aluminium orthovanadate in No. 63 by r2SCAN -> ρ_calc 3.65 g/cm^3, decomposition energy (negative if stable) 21 meV per atom, crystal binding energy relative to isolated atoms 6.11 eV/atom
HgBrF in Pnma by r2SCAN -> ρ_calc 6.68 g/cm^3, decomposition energy (negative if stable) 13 meV per atom, crystal binding energy relative to isolated atoms 1.95 eV/atom
NaFeS2 in No. 8 by r2SCAN -> ρ_calc 2.66 g/cm^3, decomposition energy (negative if stable) 40 meV per atom, crystal binding energy relative to isolated atoms 3.78 eV/atom
rock-salt potassium hydride by PBEsol -> ρ_calc 1.514 g/cm^3, average nearest-neighbor distance ⟨dNN⟩ 2.802 angstrom, unit-cell parameter a 5.604 angstrom, mean distance between the potassium site and the 6 closest atoms 2.802 angstrom; vs experiment: density = 1.43 g/cm³ (rock salt, X-ray density), a = 5.7 Å (B1)
Ga2GeSe2 in No. 156 by r2SCAN+rVV10 -> ρ_calc 5.06 g/cm^3, decomposition energy (negative if stable) 9 meV per atom, crystal binding energy relative to isolated atoms 3.63 eV/atom
MnRhP in No. 189 by r2SCAN -> ρ_calc 7.82 g/cm^3, crystal binding energy relative to isolated atoms 4.76 eV/atom
Pt2In3 in No. 164 by r2SCAN -> ρ_calc 12.13 g/cm^3, decomposition energy (negative if stable) 14 meV per atom, crystal binding energy relative to isolated atoms 4.31 eV/atom, DOS(EF) 0.21 per eV per atom
HfTaSe in P4/mmm by r2SCAN+rVV10 -> ρ_calc 12.13 g/cm^3, crystal binding energy relative to isolated atoms 6.76 eV/atom, DOS(EF) 0.582 per eV per atom
CaYRh in No. 62 by r2SCAN -> ρ_calc 5.08 g/cm^3, decomposition energy (negative if stable) 51 meV per atom, crystal binding energy relative to isolated atoms 4.41 eV/atom, DOS(EF) 0.25 per eV per atom
Ca8H in No. 225 by r2SCAN -> ρ_calc 1.60 g/cm^3, crystal binding energy relative to isolated atoms 2.18 eV/atom, DOS(EF) 0.796 per eV per atom
LaNi3 in No. 166 by r2SCAN -> ρ_calc 8.70 g/cm^3, decomposition energy (negative if stable) 7 meV per atom, crystal binding energy relative to isolated atoms 4.73 eV/atom, DOS(EF) 0.97 per eV per atom
CuFe3O6 in C2 by r2SCAN -> ρ_calc 5.15 g/cm^3, decomposition energy (negative if stable) 47 meV per atom, crystal binding energy relative to isolated atoms 4.87 eV/atom